Computed values

According to r2SCAN, hexagonal perovskite Ba₃MgSb₂O₉ has an electric field gradient Vzz at Mg of 0.107 ×10²¹ V/m², an EFG asymmetry parameter η at the Mg site of 0.00, an abs(CQ) for Mg of 0.513 MHz, a highest ν_NQR(Mg) of 0.154 MHz, an electric field gradient Vzz at Sb of 2.13 ×10²¹ V/m² and an EFG asymmetry parameter η at the Sb site of 0.00.

At the r2SCAN level, Co3Ru in I4/mmm shows an electric field gradient Vzz at Ru of -0.85 ×10²¹ V/m², an EFG asymmetry parameter η at the Ru site of 0.00, an abs(CQ) for Ru of 9.42 MHz and a highest ν_NQR(Ru) of 2.83 MHz.

According to r2SCAN, Cu₂MnInS₄ in #121 has an electric field gradient Vzz at Cu of -0.35 ×10²¹ V/m², an EFG asymmetry parameter η at the Cu site of 0.00, an abs(CQ) for Cu of 1.84 MHz, a highest ν_NQR(Cu) of 0.918 MHz, an electric field gradient Vzz at Mn of -0.59 ×10²¹ V/m² and an EFG asymmetry parameter η at the Mn site of 0.00.

At the r2SCAN level, La₂Pt₃Zn₅ in #72 shows an electric field gradient Vzz at La of 6.15 ×10²¹ V/m², an abs(CQ) for La of 30.6 MHz and a highest ν_NQR(La) of 6.53 MHz.

At the r2SCAN level, BaYTl₂ in #123 shows an electric field gradient Vzz at Ba of -8.47 ×10²¹ V/m², an EFG asymmetry parameter η at the Ba site of 0.00, an abs(CQ) for Ba of 48.3 MHz, a highest ν_NQR(Ba) of 24.2 MHz, an electric field gradient Vzz at Y of 5.44 ×10²¹ V/m² and an EFG asymmetry parameter η at the Y site of 0.00.

According to r²SCAN+rVV10, FrAgZrSe₃ in #63 has an electric field gradient Vzz at Fr of 20.6 ×10²¹ V/m², an EFG asymmetry parameter η at the Fr site of 0.48, an electric field gradient Vzz at Ag of -1.88 ×10²¹ V/m², an EFG asymmetry parameter η at the Ag site of 0.28, an electric field gradient Vzz at Zr of 4.20 ×10²¹ V/m² and an EFG asymmetry parameter η at the Zr site of 0.30.

At the r²SCAN+rVV10 level, ZrTe₂S₆ in #12 shows an electric field gradient Vzz at Zr of -2.48 ×10²¹ V/m², an EFG asymmetry parameter η at the Zr site of 0.73, an abs(CQ) for Zr of 10.5 MHz, a highest ν_NQR(Zr) of 2.92 MHz, an electric field gradient Vzz at Te of 3.10 ×10²¹ V/m² and an EFG asymmetry parameter η at the Te site of 0.14.

At the r2SCAN level, BaY3Ir in P21/m shows an electric field gradient Vzz at Ba of -11.7 ×10²¹ V/m², an abs(CQ) for Ba of 66.5 MHz and a highest ν_NQR(Ba) of 35.9 MHz.

According to r2SCAN, AgSbSe2 in C2/c has an electric field gradient Vzz at Se of 18.9 ×10²¹ V/m² and an EFG asymmetry parameter η at the Se site of 0.79.

According to r2SCAN, ScHfPt in #62 has an electric field gradient Vzz at Sc of -1.87 ×10²¹ V/m², an EFG asymmetry parameter η at the Sc site of 0.04, an abs(CQ) for Sc of 9.97 MHz, a highest ν_NQR(Sc) of 2.14 MHz, an electric field gradient Vzz at Hf of 13.4 ×10²¹ V/m² and an EFG asymmetry parameter η at the Hf site of 0.25.

According to r2SCAN, CaY4Se5 in I4/m has an electric field gradient Vzz at Ca of -0.39 ×10²¹ V/m², an EFG asymmetry parameter η at the Ca site of 0.00, an abs(CQ) for Ca of 0.386 MHz and a highest ν_NQR(Ca) of 0.083 MHz.

According to r²SCAN+rVV10, BaN in #65 has an electric field gradient Vzz at N of 3.43 ×10²¹ V/m², an EFG asymmetry parameter η at the N site of 0.59, an abs(CQ) for N of 1.70 MHz and a highest ν_NQR(N) of 1.52 MHz.

At the r2SCAN level, Sr₅V₂N₆ in #15 shows an electric field gradient Vzz at V of -5.12 ×10²¹ V/m², an EFG asymmetry parameter η at the V site of 0.22, an abs(CQ) for V of 6.44 MHz and a highest ν_NQR(V) of 1.37 MHz.

At the r2SCAN level, SrSc(PO₄)₂ in #12 shows an electric field gradient Vzz at Sr of -6.75 ×10²¹ V/m², an EFG asymmetry parameter η at the Sr site of 0.97, an abs(CQ) for Sr of 49.8 MHz, a highest ν_NQR(Sr) of 7.63 MHz, an electric field gradient Vzz at Sc of -1.87 ×10²¹ V/m² and an EFG asymmetry parameter η at the Sc site of 0.61.

According to r2SCAN, RbTl₂Zn₂F₇ in #139 has an electric field gradient Vzz at Rb of 0.108 ×10²¹ V/m², an EFG asymmetry parameter η at the Rb site of 0.00, an abs(CQ) for Rb of 0.347 MHz, a highest ν_NQR(Rb) of 0.174 MHz, an electric field gradient Vzz at Tl of 0.96 ×10²¹ V/m² and an EFG asymmetry parameter η at the Tl site of 0.00.

According to r2SCAN, TiCuSiAs in P4/nmm has an electric field gradient Vzz at Ti of 0.10 ×10²¹ V/m², an EFG asymmetry parameter η at the Ti site of 0.00, an abs(CQ) for Ti of 0.627 MHz, a highest ν_NQR(Ti) of 0.134 MHz, an electric field gradient Vzz at Cu of 2.45 ×10²¹ V/m² and an EFG asymmetry parameter η at the Cu site of 0.00.

At the r²SCAN+rVV10 level, C₁₈H₈BrClF₂O₃ in #2 shows an electric field gradient Vzz at Br of 75.5 ×10²¹ V/m², an EFG asymmetry parameter η at the Br site of 0.11, an abs(CQ) for Br of 564 MHz, a highest ν_NQR(Br) of 282 MHz, an electric field gradient Vzz at Cl of 35.7 ×10²¹ V/m² and an EFG asymmetry parameter η at the Cl site of 0.15.

At the r²SCAN+U+rVV10 level, cobalt dioxide in #12 shows an electric field gradient Vzz at Co of 12.5 ×10²¹ V/m², an EFG asymmetry parameter η at the Co site of 0.79, an abs(CQ) for Co of 126 MHz, a highest ν_NQR(Co) of 25.3 MHz, an electric field gradient Vzz at O of -2.58 ×10²¹ V/m² and an EFG asymmetry parameter η at the O site of 0.00.

According to r2SCAN, CaYAgS₃ in #63 has an electric field gradient Vzz at Ag of 4.42 ×10²¹ V/m², an EFG asymmetry parameter η at the Ag site of 0.10, an electric field gradient Vzz at Ca of -1.57 ×10²¹ V/m², an EFG asymmetry parameter η at the Ca site of 0.89, an abs(CQ) for Ca of 1.55 MHz and a highest ν_NQR(Ca) of 0.305 MHz.

According to r2SCAN, La₃MnAl₃Ge₂ in #189 has an electric field gradient Vzz at La of 7.69 ×10²¹ V/m², an EFG asymmetry parameter η at the La site of 0.32, an abs(CQ) for La of 38.3 MHz, a highest ν_NQR(La) of 8.12 MHz, an electric field gradient Vzz at Mn of -3.56 ×10²¹ V/m² and an EFG asymmetry parameter η at the Mn site of 0.00.

At the r2SCAN level, Sc₂Ru₅SiB₂ in #127 shows an electric field gradient Vzz at B of -0.06 ×10²¹ V/m², an EFG asymmetry parameter η at the B site of 0.21, an abs(CQ) for B of 0.055 MHz and a highest ν_NQR(B) of 0.028 MHz.

At the r2SCAN level, Sr5SnGe2 in I4/mcm shows an electric field gradient Vzz at Sn of -1.38 ×10²¹ V/m², an EFG asymmetry parameter η at the Sn site of 0.00, an electric field gradient Vzz at Ge of 12.4 ×10²¹ V/m², an EFG asymmetry parameter η at the Ge site of 0.14, an abs(CQ) for Ge of 58.7 MHz and a highest ν_NQR(Ge) of 9.76 MHz.

At the r²SCAN+rVV10 level, La₆SbP₃S₂ in #12 shows an electric field gradient Vzz at Sb of 1.60 ×10²¹ V/m², an EFG asymmetry parameter η at the Sb site of 0.95, an abs(CQ) for Sb of 21.0 MHz, a highest ν_NQR(Sb) of 5.61 MHz, an electric field gradient Vzz at S of 0.41 ×10²¹ V/m² and an EFG asymmetry parameter η at the S site of 0.94.

According to r2SCAN, Ag₅As in #65 has an electric field gradient Vzz at As of 2.63 ×10²¹ V/m², an EFG asymmetry parameter η at the As site of 0.11, an abs(CQ) for As of 19.8 MHz and a highest ν_NQR(As) of 9.91 MHz.